r2SCAN gives FeSn in which gallium replaces 1 of 12 tin atoms a reaction volume change ΔV/V_0 (elements → compound) of -6.72 %, a heat of formation (ΔH_form) of -0.00149 eV/atom and a signed distance to the convex hull of competing phases (negative if stable) of 0.020 eV/atom.
r2SCAN gives AuSn4 with Co on 2 of 4 Au sites and In on 5 of 16 Sn sites (remark: it fails the test of stability) a reaction volume change ΔV/V_0 (elements → compound) of -2.58 %, a heat of formation (ΔH_form) of -0.0671 eV/atom and a signed distance to the convex hull of competing phases (negative if stable) of 0.029 eV/atom.